DFT-PBEsol gives Nb2Fe in #164 (in the Nb2Ru lattice) (remark: without LO-TO splitting) a top zone-centre optical mode of 234 1/cm.